At the DFT-PBE level, HfTi2N3 (space group Immm) shows a cell volume (Z = 2) of 124.4 Å³ and a volume per atom of 10.37 Å³.

According to DFT-r2SCAN, triclinic K2AlGaSe4 (space group P1) has a volume of the conventional unit cell of 725.6 Å³ and a number of formula units Z of 3.